crystal  space group  functional  cell volume per atom [Å³/atom]
Fe₂CuGe  P6₃/mmc, #194  DFT (r2SCAN)  13.3